Calculated properties

| crystal | symmetry | method | remark | spin polarisation of a current along its best direction [%] | largest altermagnetic splitting [eV] | mean altermagnetic splitting [eV] |
|---|---|---|---|---|---|---|
| Ge1 Li2 Mn4 N2 Sb1 | No. 123 | r²SCAN | not an altermagnet, but too close in energy to one to be ranked | 0.00 | 0.00 | 0.000 |
| Ca2 Cr1 O4 | No. 33 | r2SCAN+U | not an altermagnet | 0.00 | 0.00 | 0.000 |
| Dy1 Fe6 Ga6 | No. 71 | r²SCAN | not an altermagnet | 0.00 | 0.00 | 0.000 |